r2SCAN run on Zr4AuC2As (P-6m2) finished: unscreened plasma energy of free electrons = 3.13 eV, least unscreened plasma energy over polarisations = 1.51 eV, lowest plasmon = 17.04 eV, sunlight absorbed by an opaque piece = 47 %, daylight through a 10 nm film = 38 %, width of hyperbolic range = 0.00 eV
r2SCAN run on Al4 Ga1 Pd2 (R-3m, rhombohedral) finished: unscreened plasma energy of free electrons = 6.99 eV, least unscreened plasma energy over polarisations = 5.48 eV, lowest plasmon = 16.01 eV, plasmonic quality −ε1/ε2 at 633 nm = 1.2, sunlight absorbed by an opaque piece = 28 %, daylight through a 10 nm film = 40 %
r2SCAN run on Al1 Cu3 (Pnma, orthorhombic) finished: unscreened plasma energy of free electrons = 6.84 eV, least unscreened plasma energy over polarisations = 6.65 eV, lowest plasmon = 14.93 eV, plasmonic quality −ε1/ε2 at 633 nm = 2.1, sunlight absorbed by an opaque piece = 23 %, daylight through a 10 nm film = 47 %
r2SCAN run on Pd2Cu9Au (P4/mmm) finished: unscreened plasma energy of free electrons = 6.68 eV, least unscreened plasma energy over polarisations = 6.58 eV, plasmonic quality −ε1/ε2 at 633 nm = 0.89, sunlight absorbed by an opaque piece = 28 %, daylight through a 10 nm film = 31 %, width of hyperbolic range = 0.00 eV
r2SCAN run on Ir1 La1 P1 Rh1 Sn1 (P4/nmm, tetragonal) finished: unscreened plasma energy of free electrons = 3.78 eV, least unscreened plasma energy over polarisations = 3.04 eV, lowest plasmon = 16.37 eV, sunlight absorbed by an opaque piece = 50 %, daylight through a 10 nm film = 32 %, width of hyperbolic range = 0.00 eV
r2SCAN run on Ca2 Ga3 Si1 (Pmm2, orthorhombic) finished: unscreened plasma energy of free electrons = 3.53 eV, least unscreened plasma energy over polarisations = 3.28 eV, lowest plasmon = 13.60 eV, interband onset = 0.82 eV, sunlight absorbed by an opaque piece = 56 %, daylight through a 10 nm film = 18 %
r2SCAN run on Au1 In3 Sn1 (C2/m, monoclinic) finished: unscreened plasma energy of free electrons = 5.53 eV, least unscreened plasma energy over polarisations = 5.19 eV, lowest plasmon = 11.57 eV, plasmonic quality −ε1/ε2 at 633 nm = 1.1, sunlight absorbed by an opaque piece = 21 %, daylight through a 10 nm film = 14 %
r2SCAN run on Al4 Au2 Zr3 (C2/m, monoclinic) finished: unscreened plasma energy of free electrons = 3.28 eV, least unscreened plasma energy over polarisations = 2.70 eV, lowest plasmon = 15.31 eV, sunlight absorbed by an opaque piece = 47 %, daylight through a 10 nm film = 26 %, width of hyperbolic range = 0.00 eV
r²SCAN+rVV10 run on La6 N1 O1 Sn2 (Fm-3m, cubic) finished: unscreened plasma energy of free electrons = 4.30 eV, lowest plasmon = 7.15 eV, sunlight absorbed by an opaque piece = 48 %, daylight through a 10 nm film = 32 %, mean interband ε2 from 800 to 2500 nm = 18
r2SCAN run on Au2 Ca4 Pd1 (R-3m, rhombohedral) finished: unscreened plasma energy of free electrons = 3.50 eV, lowest plasmon = 4.02 eV, width of clear window above plasmon = 0.00 eV, plasmonic quality −ε1/ε2 at 633 nm = 0.64, sunlight absorbed by an opaque piece = 34 %, daylight through a 10 nm film = 44 %
r2SCAN run on Ag4 Al7 (Cm, monoclinic) finished: unscreened plasma energy of free electrons = 7.36 eV, least unscreened plasma energy over polarisations = 6.63 eV, lowest plasmon = 14.82 eV, plasmonic quality −ε1/ε2 at 633 nm = 1.1, sunlight absorbed by an opaque piece = 18 %, daylight through a 10 nm film = 15 %
r2SCAN run on Fe3 Ge1 Mo2 (R-3m, rhombohedral) finished: unscreened plasma energy of free electrons = 3.80 eV, least unscreened plasma energy over polarisations = 3.39 eV, lowest plasmon = 20.96 eV, sunlight absorbed by an opaque piece = 40 %, daylight through a 10 nm film = 17 %, width of hyperbolic range = 0.00 eV